Simulation summary

| compound | symmetry | theory | calculated G0W0+SOC direct band gap [eV] | calculated energy of the minimum direct gap above Eg in G₀W₀ with SO coupling [eV] |
|---|---|---|---|---|
| rock-salt strontia | Fm-3m | G0W0 from r2SCAN (with r2SCAN's spin-orbit coupling added) | 5.71 | 0.11 |
| orthorhombic GaNaTeSe | I2_12_12_1 | G0W0 from r2SCAN (with r2SCAN's spin-orbit coupling added) | 3.02 | 0.00 |
| tetragonal BiOI | P4/nmm | G0W0 from r2SCAN (with r2SCAN's spin-orbit coupling added) | 2.36 | 0.05 |
| ZnBe4Se5 | P21 | G0W0 from r2SCAN (with r2SCAN's spin-orbit coupling added) | 4.89 | 0.37 |
| Th3P4-type zirconium(IV) nitride | - | G0W0 from r2SCAN (with r2SCAN's spin-orbit coupling added) | 1.45 | 0.00 |
| tetragonal ordered Mg0.5Hg0.25Cd0.25Se | I-42m | G0W0 from r2SCAN (with r2SCAN's spin-orbit coupling added) | 2.28 | 0.00 |
| rhombohedral antimony(III) oxide | R-3c | G0W0 from r2SCAN (with r2SCAN's spin-orbit coupling added) | 4.31 | 0.00 |
| RbCaF3 | Pnma | G0W0 from r2SCAN (with r2SCAN's spin-orbit coupling added) | 11.13 | 0.00 |
| rhombohedral ordered Ga0.5Al0.5Sb | R3m | G0W0 from r2SCAN (with r2SCAN's spin-orbit coupling added) | 0.98 | 0.00 |
| orthorhombic Hg2PI | Pnma | G0W0 from r2SCAN (with r2SCAN's spin-orbit coupling added) | 2.33 | 0.00 |
| Mg2InSbTe2 | R3m | G0W0 from r2SCAN (with r2SCAN's spin-orbit coupling added) | 1.33 | 0.00 |
| orthorhombic BeZnO2 | Pna2_1 | G0W0 from r2SCAN (with r2SCAN's spin-orbit coupling added) | 5.74 | 0.00 |